Calculated properties

compound; symmetry; functional; unit cell volume (Z = 1) [Å³]
Ni8AgAu; #10; EAM (force field); 123.9